Calculations on KBr (Pm-3m) with PET-OMAD-S (machine-learned potential) yield a volume of the unit cell (2 atoms) of 60.89 Å³ and a volume per atom of 30.44 Å³.
With DFT-r2SCAN, we obtain for Sn4STe3 (C2/m) a volume of the unit cell of 483.0 Å³ and a number of atoms in the cell of 16.
With PET-OMat-S+D3(BJ) (machine-learned potential), we obtain for tetragonal beryllium cadmium oxide BeCdO₂ (I4̄2d, no. 122) a volume of the unit cell (16 atoms) of 168.0 Å³.
With vdW-DF2, we obtain for orthorhombic Ag₆Au₂Al intermetallic (Immm, no. 71) a volume of the unit cell of 355.2 Å³, a number of formula units Z of 2 and a volume per atom of 19.73 Å³.
Calculations on SrCaAl2Si2N6 (P1) with DFT-r2SCAN yield a volume of the unit cell (12 atoms) of 143.9 Å³.
With r2SCAN+SOC, we obtain for NbRh5 (Cmmm) a volume of the unit cell of 171.2 Å³, a number of formula units Z of 2 and a volume per atom of 14.26 Å³.
Calculations on tetragonal lead tin sulfide Pb₆Sn₃S₁₀ (I4̄m2, no. 119) with DFT-r2SCAN yield a volume of the unit cell of 1023 Å³ and a number of formula units Z of 2.
Calculations on tetragonal barium yttrium hydride BaY₃H₅ (P4/nmm, no. 129) with DFT-r2SCAN yield a volume of the unit cell of 320.8 Å³ and a number of formula units Z of 2.
Calculations on hexagonal Cd1 S1 Se1 Zn1 (P6₃mc, no. 186) with DFT-r2SCAN yield a volume of the unit cell (8 atoms) of 192.3 Å³ and a volume per atom of 24.04 Å³.
Calculations on orthorhombic Pd₆Cu₂Zn intermetallic (Fmmm, no. 69) with DFT-PBEsol yield a volume of the unit cell of 491.8 Å³ and a number of formula units Z of 4.
With DFT (LDA), we obtain for cubic zinc tin fluoride ZnSnF₆ (Fm3̄m, no. 225) a volume of the unit cell of 484.8 Å³ and a number of formula units Z of 4.
With DFT-r2SCAN, we obtain for tetragonal hafnium tantalum carbide HfTaC₂ (I4₁/amd, no. 141) a volume of the unit cell of 187.5 Å³ and a number of formula units Z of 4.